Calculated properties

r²SCAN predicts that tetragonal GaZnCuIr (I4̄m2) has a cell volume of 106.7 Å³, a number of formula units Z of 2 and a volume per atom of 13.33 Å³. r²SCAN gives orthorhombic Ag₂CsCl₃ (Cmcm) a cell volume (Z = 4) of 738.6 Å³ and a volume per atom of 30.78 Å³. HSE06 predicts that rhombohedral AuKF₆ (R3̄m) has a cell volume (hexagonal axes) of 390.3 Å³ and a number of atoms in the cell of 24. r²SCAN gives Ti2HfIr2CoAlGa (I212121) a cell volume (32 atoms) of 474.5 Å³ and a volume per atom of 14.83 Å³. PET-MAD-S 1.6 (machine-learned potential) predicts that monoclinic SnPdAg₂Mg₂ (Cm) has a cell volume (12 atoms) of 214.0 Å³. r2SCAN+rVV10 predicts that trigonal ZrCaTeO₆ (P312) has a cell volume (9 atoms) of 121.7 Å³ and a volume per atom of 13.52 Å³. HSE06 gives monoclinic Zr₃GaSc₂N₆ (C2/m) a cell volume (24 atoms) of 272.8 Å³ and a volume per atom of 11.37 Å³. r2SCAN+rVV10 gives Cs2GeO3 (Cmce) a cell volume (Z = 8) of 1010 Å³ and a volume per atom of 21.05 Å³. r2SCAN+SOC gives HfZr2In9 (Fmmm) a cell volume (48 atoms) of 1067 Å³. r2SCAN+U+rVV10 gives CuTcCl6 (C2/m) a cell volume (16 atoms) of 362.7 Å³ and a volume per atom of 22.67 Å³. vdW-DF2 gives hexagonal PbAlBa (P6̄m2) a cell volume (Z = 1) of 113.4 Å³. PET-MAD-S 1.6+D3(BJ) (machine-learned potential) gives monoclinic Cd₂Si₂PAs₃ (C2) a cell volume (16 atoms) of 365.6 Å³. PBEsol gives InBiTa2O8 (I-4) a cell volume (24 atoms) of 294.4 Å³. SCAN predicts that cubic GaCuCa₂ (Fm3̄m) has a cell volume of 367.6 Å³ and a number of formula units Z of 4. PBEsol gives cubic PtCo₃Si₈ (Pm3̄m) a cell volume of 159.2 Å³ and a number of formula units Z of 1. r²SCAN gives trigonal TcOsBiO₆ (P312) a cell volume (Z = 1) of 117.6 Å³. r2SCAN+rVV10 predicts that monoclinic Hf₂S₃ (C2/m) has a cell volume of 390.0 Å³ and a number of atoms in the cell of 20. r²SCAN predicts that monoclinic Al₂Cs₂P₂S (C2/m) has a cell volume (Z = 2) of 391.8 Å³. PET-OMAD-S (machine-learned potential) gives monoclinic SrBa₃Li₄P₄ (C2/m) a cell volume (24 atoms) of 575.7 Å³. r²SCAN predicts that tetragonal Zn₄Pd₅Mg (P4/mmm) has a cell volume of 142.6 Å³, a number of formula units Z of 1 and a volume per atom of 14.26 Å³. PBEsol predicts that tetragonal VTi₂Si₂ (P4/mbm) has a cell volume (10 atoms) of 141.8 Å³. AM05 predicts that tetragonal GaAuTe₂ (I4̄2d) has a cell volume (16 atoms) of 475.5 Å³. PBEsol gives trigonal Ni₂RhFe₇ (P3m1) (remark: doubtful) a cell volume of 106.2 Å³ and a number of formula units Z of 1. PBEsol predicts that monoclinic AlNi₂B₂ (P2/m) has a cell volume of 45.45 Å³ and a number of atoms in the cell of 5. PBEsol predicts that Ti7AlN2 (Fm-3m) has a cell volume (40 atoms) of 554.5 Å³ and a volume per atom of 13.86 Å³. r2SCAN+SOC predicts that trigonal Tl₂Te (P3̄m1) has a cell volume (Z = 1) of 107.0 Å³. r²SCAN predicts that CaCoMnGe2 (I-4m2) (remark: doubtful) has a cell volume of 173.3 Å³ and a number of atoms in the cell of 10. r2SCAN+D3 predicts that γ-Ni₃₁Si₁₂ has a cell volume (Z = 1) of 450.6 Å³. r²SCAN predicts that tetragonal Y₂SiS (P4/mmm) has a cell volume of 92.66 Å³, a number of atoms in the cell of 4 and a volume per atom of 23.16 Å³. PBEsol predicts that TiMoTaC3 (P3m1) has a cell volume (6 atoms) of 62.08 Å³. r²SCAN gives hexagonal IrBa₃N₃ (P6₃/m) a cell volume (Z = 2) of 319.3 Å³. r2SCANh predicts that triclinic RhNi₃₆Zn₃O₄₀ (P1̄) has a cell volume of 728.8 Å³ and a number of formula units Z of 1.